compound  symmetry  method  wavelength of the dip in reflectivity [nm]  reflectivity at the dip wavelength [%]
Ta5Nb  Cmmm  r2SCAN  560  37
Ti2Cr  I4/mmm  r2SCAN  460  47
Ca3LaZn4  P4/mmm  r2SCAN  610  56
VCoNiAl  F-43m  r2SCAN  440  48
LaYPd2As2  P-3m1  r2SCAN  430  37
Ca2CuN2  I4/mmm  r2SCAN  680  13
Y4RhTe2Se  P2/m  r²SCAN+rVV10  710  23
Zr3TaSi2  Fmm2  r2SCAN  470  48
TiRh  Cmcm  r2SCAN  520  49
SrY2Se3  P-3m1  r²SCAN+rVV10  440  6
CaIn2As  Amm2  r²SCAN+rVV10  620  48
Nb2Pt3  Immm  r2SCAN  510  51
TmAsSe  Pnma  r2SCAN  410  30
Y3RhPd2Sn3  P-62m  r2SCAN  520  44
Sc2Rh3In  P-3m1  r2SCAN  410  36
ScFeSi  I4/mmm  r2SCAN  430  40
CaLa2P2  P4/mbm  r²SCAN+rVV10  570  32
Sr2RhPt  Amm2  r2SCAN  520  38
YRhSn  P-62m  r2SCAN  720  44
ZrMnFeP2  I-4m2  r2SCAN  510  39
BaIrAl9  P63/mmc  r2SCAN  720  61
ScPd4Cu  Cmmm  r2SCAN  610  54
Ca2MgCu3Ga4  P-4m2  r2SCAN  690  73